Simulation summary

At the r²SCAN level, HfSr2O4 [Pbam] shows a unit-cell volume of 207.8 Å³ and a number of atoms in the cell of 14. According to AM05, AuRbC2 [P4_2/mmc] has a unit-cell volume (8 atoms) of 223.7 Å³. According to r²SCAN, LiNdTeS [R-3m] has a unit-cell volume (hexagonal axes) of 627.6 Å³ and a number of formula units Z of 6. According to PET-MAD-S 1.6 (machine-learned potential), pyrite-type tin dioxide has a unit-cell volume of 132.5 Å³, a number of formula units Z of 4 and a volume per atom of 11.04 Å³. At the r²SCAN level, Mn4SiSb2 [I4/mcm] shows a unit-cell volume of 492.5 Å³ and a number of atoms in the cell of 28. According to r²SCAN, IrTiSi [Pnma] has a unit-cell volume (12 atoms) of 174.0 Å³ and a volume per atom of 14.50 Å³. At the LAK level, TlZnAsSe [R3m] shows a unit-cell volume (hexagonal axes) of 339.7 Å³ and a number of formula units Z of 3. At the PET-MAD-S 1.6 (machine-learned potential) level, K2AgI3 [P-3m1] shows a unit-cell volume of 228.1 Å³ and a number of atoms in the cell of 6. According to vdW-DF3-opt2, HfPtTe4 [P2_1/m] has a unit-cell volume of 334.2 Å³ and a number of atoms in the cell of 12. At the PBEsol level, Hf2SiGeO8 [Pmma] shows a unit-cell volume of 255.5 Å³, a number of formula units Z of 2 and a volume per atom of 10.65 Å³. At the PBEsol level, ZnMg3Se4 [Amm2] shows a unit-cell volume of 402.8 Å³, a number of formula units Z of 2 and a volume per atom of 25.17 Å³. According to LDA, 3C-silicon carbide [F-43m] has a unit-cell volume (Z = 4) of 80.59 Å³.